| compound | space group | case | method | remark | result | expt. |
|---|---|---|---|---|---|---|
| CdBeTe2 | I-42d | holes | HSE06 with spin–orbit coupling | - | maximum power factor per unit relaxation time (PF/τ) at 300 K 5.9 ×10¹⁰ W/(m K² s); maximum power factor per unit relaxation time (PF/τ) at 600 K 17 ×10¹⁰ W/(m K² s); maximum power factor per unit relaxation time (PF/τ) at 900 K 32 ×10¹⁰ W/(m K² s) | - |
| Bi2NiRuO6 | P21/c, #14 | - | r2SCAN+U | - | ⟨q_Bader⟩(Bi) 1.97 e; ⟨q_Bader⟩(Ni) 1.34 e; ⟨q_Bader⟩(Ru) 1.78 e; ⟨q_Bader⟩(O) -1.18 e | - |
| ZnGa5Al4 | I4, #79 | - | r²SCAN | - | spectral extent of optical hyperbolicity 0.00 eV; mean imaginary part of the interband dielectric function from 800 to 2500 nm 108 | - |
| Sm3ReO7 | Amm2, #38 | - | r²SCAN | - | Sm-projected mean phonon frequency 138 1/cm; Re-projected mean phonon frequency 189 1/cm; O-projected mean phonon frequency 413 1/cm | - |
| orthorhombic Ge2ON2(110)/anosovite-type tantalum(V) nitride (110) | - | - | r2SCAN+rVV10 with HSE06 band edges | - | valence band lineup (Ge2ON2 measured from Ta3N5) -1.11 eV; conduction band lineup (Ge2ON2 measured from Ta3N5) 1.12 eV | - |
| Hf3Zn3N (110) | Fd-3m, #227 | Zn-terminated, with Zn (out of ZnN), 2 Hf and Hf2Zn3N beneath and, on the other side, Zn-terminated, with N (out of ZnN), 2 Hf and Hf2Zn3N beneath | r²SCAN | - | average surface formation energy 2.10 J m-2; mean surface stress (fxx + fyy)/2 (tension positive) 0.6 N/m | - |
| PbBiO2Cl | Cmcm | at 300 K | r²SCAN | - | lattice heat conductivity 2.7 W/m-K; lattice thermal conductivity without isotope scattering 2.7 W/m-K; lattice thermal conductivity at a grain size of 100 nm 2.3 W/m-K; lattice thermal diffusivity (D_lat) 1.4 mm²/s; constant-volume volumetric heat capacity ρc_v 1.87 MJ/(m³ K); heat-capacity-weighted phonon–phonon linewidth in per cent of frequency 3.8 | - |
| ordered In1.5Ga0.5O3 | R-3, #148 | In vacancy defect | r2SCAN with HSE06 band edges | - | ZPL energy for electron capture by the +1 charge state 1.64 eV; classical barrier for nonradiative electron capture in the +1 charge state 0.00 eV | - |
| Sb2CrS6 | C2/m, #12 | 2D sheet, 1 layer | r2SCAN+rVV10 | - | near-Fermi-level density of states (DOS, window half-width ≈ 0.2 eV) 0.383 states/eV per atom; degree of spin polarisation around EF -21.69 %; largest local magnetic moment (spin contribution) 2.741 Bohr magnetons | - |
| rhombohedral KLaO2(0001)/trigonal magnesium bromide (0001) | - | - | r2SCAN+rVV10 with HSE06 band edges | - | valence band lineup (KLaO2 measured from MgBr2) 4.75 eV; conduction band lineup (KLaO2 measured from MgBr2) 4.42 eV | - |
| cubic double perovskite Pb2MgWO6 | - | - | AFQMC on cohesion (against r2SCAN) | - | ΔE_coh (AFQMC − DFT) 0.10 eV atom⁻¹ | - |
| chalcopyrite BeSnP2 | - | Sn vacancy defect, in the growth that favours it most | r2SCAN with HSE06 band edges | further charges may be stable | ΔHf (EF = E_VBM + Eg/2) 2.19 eV | - |
| Ni2SnSb (11-20) | P-6m2, #187 | 7.8 Å film | GGA-PBEsol | - | work function Φ 4.70 eV | - |
| Co3N (10-10) | P6322, #182 | Co2N-terminated, with 2 Co beneath | r²SCAN | - | average surface formation energy 1.81 J m-2; mean surface stress (fxx + fyy)/2 (tension positive) 2.0 N/m | - |
| ordered Ba0.5Ca0.5PdSi | P4mm, #99 | - | HSE | - | near-Fermi-level density of states (DOS, window half-width ≈ 0.2 eV) 0.505 states/eV per atom | - |
| CdAl3SiP5 | P21, #4 | - | r²SCAN | - | bulk modulus 87 GPa | - |
| pseudobrookite-type CoTi2O5 | - | - | r2SCAN+U and HSE06 | - | static dielectric constant ε0 21.4 | - |
| FeNi9Si2 | P4/mmm, #123 | - | r²SCAN | - | principal EFG component Vzz at the Fe site 1.54 ×10²¹ V/m²; quadrupole asymmetry parameter for iron 0.00; principal EFG component Vzz at the Si site 0.04 ×10²¹ V/m² | - |
| LaCu5Si3 | Pnma, #62 | - | r²SCAN | - | mean atomic volume 14.7 Å³ per atom | - |
| a-B64N36 (at.%, mass density 2.437 g cm⁻³) | - | - | r2SCAN+rVV10 | a learned potential made the glass | Young's modulus 277 GPa; average CN 3.74; mean bond length ⟨d⟩ 1.589 Å; formation energy per atom (E_form) -0.532 eV atom⁻¹; p 0.078 GPa | - |
| HfZnGaAl | Pmmm, #47 | - | r²SCAN | - | superconducting transition temperature for μ* = 0.10 0.00 K; superconducting transition temperature for μ* = 0.16 0.00 K | - |
| IrSnPb | P4/nmm, #129 | 1 + 1 superlattice | rSCAN | - | mean atomic volume 22.9 Å³ per atom | - |
| PdAgAu6 | Amm2, #38 | - | r²SCAN | - | partial DOS of Pd 4d states at EF per eV and Pd atom 0.32; partial DOS of Ag 4d states at EF per eV and Ag atom 0.033; partial DOS of Au 5d states at EF per eV and Au atom 0.10 | - |
| NaIn2GaI4 | P2/m | - | rev-vdW-DF2 | - | effective mass of electrons 0.28 m_0 | - |
| SnMoO2S2 | P3m1, #156 | - | r2SCAN+rVV10 | - | mean atomic volume 15.6 Å³ per atom | - |
| BaSr2Ge3O9 | P-1, #2 | - | r²SCAN | - | principal EFG component Vzz at the Ba site 15.7 ×10²¹ V/m²; quadrupole asymmetry parameter for barium 0.75; magnitude of e²qQ/h at the Ba site 89.8 MHz; frequency of the uppermost Ba NQR line 49.0 MHz | - |
| Rb6Si2O7 | P21/c, #14 | electrons as charge carriers | r2SCAN with spin–orbit coupling | - | thermopower at 600 K for a doping level of 1e+18 cm⁻³ -477 uV/K; thermopower at 600 K for a doping level of 1e+19 cm⁻³ -282 uV/K; thermopower at 600 K for a doping level of 1e+20 cm⁻³ -112 uV/K | - |
| ZnAlPTe | R3m, #160 | - | LDA | - | directionally averaged hole effective mass (harmonic mean) 0.248 m_0 | - |
| SrGeO3 | P-1 | C on O's site, site 2i at 0.31 0.63 0.67 | r2SCAN with HSE06 band edges | further charges may be stable | E(2+/4+) - E_VBM 1.62 eV; E_CBM - E(2+/4+) 3.63 eV; E(+/2+) - E_VBM 2.87 eV; E_CBM - E(+/2+) 2.38 eV | - |
| 1T-SnSe2 | - | - | HSE12s | - | calculated band-gap energy 1.30 eV | band gap 1.02 eV |
| Sr2YSbO6 | P21/c, #14 | Zr-for-Y substitution, in the growth that favours it most | r2SCAN with HSE06 band edges | further charges may be stable | ΔHf (EF = E_VBM + Eg/2) -0.24 eV | - |
| NbMnNi4 | C2/m, #12 | - | r²SCAN | - | DOS at EF 0.51 per eV per atom | - |